Calculated properties

Task: estimate the DFT-PBEsol result for Cu2Sn3 (P-3m1).
Answer: lowest optical phonon frequency at Γ (imaginary shown as negative) 63.21 cm-1

Task: estimate the DFT-r2SCAN result for ZnHgTeSe (Cm).
Answer: lowest optical phonon frequency at Γ (imaginary shown as negative) 17.79 cm-1

Q: What does PBEsol+D4 give for B2NP (P-4m2)?
A: The lowest optical phonon frequency at Γ (imaginary shown as negative) is 255.6 cm-1.

Q: What does DFT-HSE06 give for Heusler ScNi2In?
A: The lowest optical phonon frequency at Γ (imaginary shown as negative) is 112.3 cm-1.

Q: What does DFT-PBEsol give for SnC (P3m1) (+0.8% biaxial strain in the (0001) plane)?
A: The lowest optical phonon frequency at Γ (imaginary shown as negative) is 36.78 cm-1.

Q: What does DFT-HSE06 give for Ta3W2V (P4/mmm)?
A: The lowest optical phonon frequency at Γ (imaginary shown as negative) is 53.88 cm-1.

Task: estimate the DFT-PBEsol result for Mg2Zn3CdSe2Te4 (C2).
Answer: lowest optical phonon frequency at Γ (imaginary shown as negative) 40.02 cm-1

Q: What does DFT-r2SCAN give for Mg3Cd3Se2Te4 (P3m1) ((0001) biaxial strain, ε_∥ = +1%, ε_⊥ = 0)?
A: The lowest optical phonon frequency at Γ (imaginary shown as negative) is 21.40 cm-1, the ⟨ε_∞⟩ is 5.854 and the long-wavelength index of refraction (isotropic average) is 2.420.